Computed values

3R-YCuO2
functional: r²SCAN
bulk modulus B0: 128 GPa

Zr3CoNi2Al3 (P-62m, no. 189)
functional: r²SCAN
bulk modulus B0: 149 GPa

Zr2Se3 (P-31c)
functional: r²SCAN
bulk modulus B0: 68 GPa

Eu4ZrN4 (C2/c)
functional: r²SCAN
bulk modulus B0: 88 GPa

melilite-type Gd2Be2GeO7
functional: r²SCAN
bulk modulus B0: 163 GPa

LiHfPtAl (F-43m, no. 216)
functional: GGA-PBEsol
bulk modulus B0: 149 GPa

B-V2O5 (C2/c)
functional: r²SCAN+U
bulk modulus B0: 135 GPa
expt.: V2O5 (Pmmn): bulk modulus = 50 GPa

BaCaBe4P4 (Cmmm)
functional: r²SCAN
bulk modulus B0: 73 GPa